Simulation summary

Formula	Symmetry	System	Functional	Result
cubic HoH2	-	-	DFT-r2SCAN	interband ε2 (0.5 eV) 0.00; interband ε2 (0.75 eV) 0.00; interband ε2 (1 eV) 0.00; interband ε2 (1.25 eV) 0.00; interband ε2 (1.5 eV) 0.00; interband ε2 (2 eV) 0.02
Ge2S3	C2/m, monoclinic	-	r²SCAN+rVV10	lowest optical phonon at the zone centre (negative if imaginary) 62.82 cm⁻¹
Ba4UN4	C2/m, monoclinic	(20-3) slab	DFT-r2SCAN	work function 2.3 eV
Hf4IrCu	Cmmm, orthorhombic	-	DFT-r2SCAN	permittivity at 633 nm (ε1) 2.7; permittivity at 633 nm (ε2) 22